Q: What does DFT (r2SCAN) give for hexagonal Ta2YB6 in P6/mmm?
A: The bulk modulus is 260 GPa.

Q: What does G₀W₀@r²SCAN give for tetragonal Zn4Zr5 in I4/mmm (start: r²SCAN)?
A: The hot-electron lifetime at 2 eV (G0W0) is 4.5 fs, the inelastic mean free path of electrons at 2 eV from one-shot GW is 1.8 nm, the G0W0 quasiparticle lifetime of holes 2 eV below the Fermi level is 3.1 fs, the hot-hole inelastic mean free path λh at 2 eV from one-shot GW is 1.1 nm and the inelastic mean free path of electrons at 5 eV from one-shot GW is 0.4 nm.

Q: What does MACE-MPA-0 (machine-learned potential) give for orthorhombic Ti2BaKO6 in Pmm2?
A: The modulus of rigidity (Hill average) is 60.30 GPa, the Young's modulus (Voigt–Reuss–Hill average) is 151.2 GPa, the isotropic Poisson ratio (VRH) is 0.254, the longitudinal acoustic velocity (polycrystalline average) is 6.218 km s⁻¹, the aggregate shear-wave velocity VS is 3.573 km s⁻¹ and the Debye characteristic temperature from elastic data is 503.2 K.

Task: estimate the PBEsol+DMFT result for Sc2TiZnN in P4/mmm.
Answer: largest persistent d-electron local moment in the paramagnet 0.198 μB, maximum equal-time d-shell moment 1.624 μB and quasiparticle mass renormalization 1.167

Task: estimate the DFT (r2SCAN) result for CsRbCdGe in Amm2.
Answer: energy above the convex hull 7 meV/atom, cohesion energy 1.79 eV/atom and D_calc 4.22 g/cm^3

Q: What does DFT (r2SCAN) give for CrB-type YGe (under +3.6% shear between [010] and [100])?
A: The lowest zone-center optical phonon frequency (negative if imaginary) is 107.8 cm-1.

Q: What does DFT (r2SCAN) give for TaNb2B6 in P6/mmm?
A: The N(EF) is 0.35 per eV per atom.

Q: What does DFT (r2SCAN) give for Sc3PTe2 in C2/c?
A: The Im ε_inter at ħω = 3 eV is 8.4 and the Im ε_inter at ħω = 5 eV is 9.7.

Task: estimate the hybrid DFT (HSE06) result for a (110)-oriented orthorhombic Al5Cu surface in Pmmm (slab thickness = 4.5 Å).
Answer: calculated energy gap 0.00 eV

Q: What does r²SCAN+rVV10 give for orthorhombic TlPSe2S in Immm?
A: The energy above the convex hull is 7 meV/atom, the cohesion energy is 3.18 eV/atom, the D_calc is 5.38 g/cm^3 and the spin-orbit-corrected formation energy per atom is -0.273 eV/atom.

Task: estimate the r²SCAN with HSE06 band edges result for Al_{i} in delafossite copper aluminum dioxide in R-3m (remark: further charges may be stable).
Answer: FWHM at 300 K of the luminescence from electron capture by a centre of charge +2 0.39 eV

Q: What does DFT (r2SCAN) give for orthorhombic WNbRbO6 in Imma?
A: The calculated min. direct gap is 3.39 eV and the calculated SOC-corrected band gap is 3.02 eV.